Simulation summary

| Formula | Space group | Method | Result |
|---|---|---|---|
| FeSbTe | P2_1/c, no. 14 | DFT-PBEsol | conventional cell volume 237.0 Å³; number of atoms in the cell 12 |
| mäkinenite (NiSe) | - | PET-OMat-S (machine-learned potential) | conventional cell volume (hexagonal axes, 18 atoms) 289.7 Å³; volume per atom 16.09 Å³ |
| BaSr3Bi2S | I4mm, no. 107 | PET-OMat-S (machine-learned potential) | conventional cell volume 557.1 Å³; number of formula units Z 2; volume per atom 39.79 Å³ |
| LiAuSb | P42/mmc | DFT-r2SCAN | conventional cell volume 133.6 Å³; number of atoms in the cell 6; volume per atom 22.26 Å³ |
| C3PO3N3 | R3m, no. 160 | r2SCAN+D4 | conventional cell volume (hexagonal axes) 467.7 Å³; number of atoms in the cell 30 |
| Sn3Ge5Si4 | P3m1, no. 156 | PET-MAD-S 1.6 (machine-learned potential) | conventional cell volume 298.0 Å³; number of atoms in the cell 12; volume per atom 24.84 Å³ |
| K5Ca2P3 | I4/mmm, no. 139 | DFT-PBE | conventional cell volume (Z = 2) 637.7 Å³ |
| Ti4MoAl3 | Cm, no. 8 | DFT-r2SCAN | conventional cell volume (Z = 2) 257.8 Å³ |
| BaVSe4 | P-1, no. 2 | DFT-r2SCAN | conventional cell volume (Z = 2) 380.6 Å³ |
| TlCrPa2O8 | Cmmm, no. 65 | DFT-r2SCAN | conventional cell volume (Z = 2) 328.8 Å³; volume per atom 13.70 Å³ |
| LiNbIrIn | F-43m, no. 216 | DFT-PBEsol | conventional cell volume (16 atoms) 249.0 Å³ |
| Sn4Se5S | C2/m, no. 12 | DFT-PBEsol | conventional cell volume 531.3 Å³; number of formula units Z 2 |
| TiV5Co5Ir | Cm, no. 8 | DFT-r2SCAN | conventional cell volume (Z = 2) 302.1 Å³; volume per atom 12.59 Å³ |
| L12 AgPd3 | - | DFT (LDA) | conventional cell volume (4 atoms) 58.15 Å³ |
| SrMg5P4 | P-3m1, no. 164 | DFT-PBEsol | conventional cell volume 209.5 Å³; number of formula units Z 1; volume per atom 20.95 Å³ |
| KSnSb | P3m1, no. 156 | TM | conventional cell volume 106.4 Å³; number of formula units Z 1; volume per atom 35.48 Å³ |
| Fe6Pd | P4/nmm, no. 129 | DFT-r2SCAN | conventional cell volume 172.9 Å³; number of formula units Z 2; volume per atom 12.35 Å³ |
| B1 CaO | - | r2SCAN+D3(BJ)-ATM | conventional cell volume (Z = 4) 109.1 Å³ |
| Ga3Mo4Se10S | P321, no. 150 | r2SCAN+rVV10 | conventional cell volume 799.2 Å³; number of formula units Z 2 |
| Na4TiO4 | P-1, no. 2 | DFT-r2SCAN | conventional cell volume (Z = 2) 250.4 Å³ |
| InNbO4 | P2/c, no. 13 | r2SCAN+rVV10 | conventional cell volume (Z = 2) 143.9 Å³ |
| Sn2Pb3Se6 | C2, no. 5 | SCAN+rVV10 | conventional cell volume 645.8 Å³; number of formula units Z 2 |
| YPdPb | P-62m | BEEF-vdW | conventional cell volume 212.7 Å³; number of formula units Z 3 |
| V5Si3 | I4/mcm | rev-vdW-DF2 | conventional cell volume 412.5 Å³; number of atoms in the cell 32 |
| MoNi4Cu2Pb | I-4m2, no. 119 | DFT-r2SCAN | conventional cell volume 448.0 Å³; number of atoms in the cell 32 |
| TaWO5(ClO2) | P-1 | r2SCAN+rVV10 | conventional cell volume (Z = 2) 281.2 Å³ |
| D019 Ti3In | - | LAK | conventional cell volume (8 atoms) 150.3 Å³ |
| V2WRe | Fm-3m | DFT-PBEsol | conventional cell volume (Z = 4) 221.3 Å³ |
| Ba2EuTe3 | P-3m1, no. 164 | r2SCAN+rVV10 | conventional cell volume 241.2 Å³; number of atoms in the cell 6; volume per atom 40.20 Å³ |
| Zr2NiPd | Pmc2_1, no. 26 | DFT-HSE06 | conventional cell volume (8 atoms) 142.3 Å³ |
| cubic CaZrO3 | Pm-3m | rigid-ion Morse (force field) | conventional cell volume (5 atoms) 70.15 Å³ |
| PtLi7 | Fm-3m, no. 225 | MS2 | conventional cell volume 493.2 Å³; number of atoms in the cell 32 |